Simulation summary

Crystal, Space group, Method, Unit cell volume [Å³], Number of atoms in the cell
RbAg2AuS2, C2/m, GGA-PBEsol, 329.8, 12